Within GGA-PBEsol, GeSiC₂ (P3m1) is found to have a unit cell volume of 89.63 Å³ and a number of formula units Z of 2.
Within GGA-PBEsol, TiNH (F4̄3m) is found to have a unit cell volume (12 atoms) of 99.29 Å³.
YScCS (P6̄m2) was studied in GGA-PBEsol, where its unit cell volume equals 133.7 Å³, its number of formula units Z equals 2 and its volume per atom equals 16.72 Å³.
Within GGA-PBEsol, Ru₄PtNi (Cmmm) is found to have a unit cell volume (Z = 2) of 158.8 Å³ and a volume per atom of 13.23 Å³.
Within r²SCAN, natisite-type Na₂TiGeO₅ is found to have a unit cell volume (Z = 2) of 226.8 Å³.
Within r2SCAN+rVV10, MgZn₂Te₂Se (P3m1) is found to have a unit cell volume of 330.2 Å³ and a number of atoms in the cell of 12.
Within GGA-PBEsol, Sr₃Cr₂C₈ (R3̄m) is found to have a unit cell volume (hexagonal axes, Z = 3) of 552.4 Å³.
Within r2SCAN+rVV10, Rb₂LiAlCl₆ (Fm3̄m) is found to have a unit cell volume (40 atoms) of 936.4 Å³.
Within r²SCAN, ZrAsTe (Immm) is found to have a unit cell volume (12 atoms) of 289.7 Å³.
Within PET-OMAD-S (machine-learned potential), InGaP₂ (P3m1) is found to have a unit cell volume of 90.98 Å³, a number of formula units Z of 1 and a volume per atom of 22.75 Å³.
MnFeSiO₄ (Pnma) was studied in r2SCAN+U, where its unit cell volume (Z = 4) equals 318.4 Å³.
Within r2SCAN+rVV10, V2S3Se (Pm) is found to have a unit cell volume of 109.8 Å³, a number of atoms in the cell of 6 and a volume per atom of 18.30 Å³.
KGa3O5 (Pna21) was studied in r²SCAN, where its unit cell volume (Z = 4) equals 514.1 Å³.
CsAg₃Cl₄ (Pm3̄m) was studied in MACE-MPA-0 (machine-learned potential), where its unit cell volume equals 221.8 Å³, its number of atoms in the cell equals 8 and its volume per atom equals 27.72 Å³.
WSbO₅ (P2₁) was studied in r2SCAN+rVV10, where its unit cell volume (56 atoms) equals 698.3 Å³.
Within GGA-PBEsol, InSn₂ (Pnnm) is found to have a unit cell volume (6 atoms) of 176.4 Å³.
InAl3B4N8 (Pmm2) was studied in PBE+D3(BJ), where its unit cell volume equals 176.8 Å³ and its number of formula units Z equals 1.
Within r²SCAN, BaB2O4 (I422) is found to have a unit cell volume of 226.8 Å³ and a number of formula units Z of 2.
TlAu₂Sb (R3̄m) was studied in r²SCAN, where its unit cell volume (hexagonal axes, 12 atoms) equals 291.0 Å³.
Within MACE-MPA-0 (machine-learned potential), Hg2Mg3SSe4 (Cm) is found to have a unit cell volume of 558.2 Å³ and a number of formula units Z of 2.
Within r²SCAN, TiNb₂Ir (P4₂/mmc) is found to have a unit cell volume (Z = 2) of 133.0 Å³.
barium iridate (P6₃/mmc) was studied in HSE, where its unit cell volume (Z = 2) equals 145.7 Å³.
Within r2SCAN+rVV10, Ca2PdV2O8 (P21/c) is found to have a unit cell volume of 363.7 Å³, a number of formula units Z of 2 and a volume per atom of 13.99 Å³.
Cd2SeTe (R3m) was studied in GGA-PBEsol, where its unit cell volume (hexagonal axes) equals 370.4 Å³ and its number of formula units Z equals 3.